V3Mo3Al (P-1), (100) surface, 10.2 Å film by MACE-MPA-0 (machine-learned potential) => specific surface energy 2.6 J/m^2
pyrite CuS2, (100) surface plane by DFT-r2SCAN => specific surface energy 0.3 J/m^2
Mn2VO5 (C2/c), (10-1) surface by r2SCAN+rVV10 => specific surface energy 1.0 J/m^2
tetragonal ZnAlCrO4 (P4_122, no. 91), (001) surface plane by DFT-r2SCAN (remark: may be polar) => specific surface energy 2.0 J/m^2
trigonal LaScNi2Ga2 (P-3m1, no. 164), (10-11) surface plane, half a plane of Sc termination above Ni by DFT-r2SCAN => specific surface energy 1.3 J/m^2
triclinic Al23VTe12S24 (P1, no. 1), (010) surface plane by DFT-r2SCAN (remark: may be polar) => specific surface energy 0.5 J/m^2
tetragonal Fe2MnAl (I4/mmm, no. 139), (110) surface plane by DFT-r2SCAN => specific surface energy 2.1 J/m^2
hexagonal Zr6RuBi2 (P-62m, no. 189), (11-21) surface plane by DFT-r2SCAN => specific surface energy 1.4 J/m^2
trigonal ordered CaAuP0.5Sb0.5 (P3m1, no. 156), (11-20) surface plane, 6.7-Å-thick slab by DFT-PBEsol => specific surface energy 0.6 J/m^2
rhombohedral Li3In2 (R-3m, no. 166), (01-12) surface plane, half a plane of Li termination above Li and In by DFT-r2SCAN => specific surface energy 0.7 J/m^2
KMo2SbO8 (P-1), (011) surface by DFT-r2SCAN => specific surface energy 0.2 J/m^2
HfTa2Nb2W12Os2 (Cmmm), (001) surface by DFT-r2SCAN => specific surface energy 3.2 J/m^2
tetragonal Fe2AgAl3 (P4/mmm, no. 123), (110) surface plane, 8.1-Å-thick slab by MACE-MPA-0 (machine-learned potential) => specific surface energy 1.5 J/m^2
orthorhombic AgCuNi2F8 (Cmmm, no. 65), (001) surface plane, half a plane of AgF2 termination above Ni by DFT-r2SCAN => specific surface energy 0.6 J/m^2
rhombohedral MoCr7 (R-3m, no. 166), (10-10) surface plane by DFT-r2SCAN => specific surface energy 2.9 J/m^2
half-Heusler NbRhSn, (331) surface plane by DFT-r2SCAN (remark: may be polar) => specific surface energy 2.2 J/m^2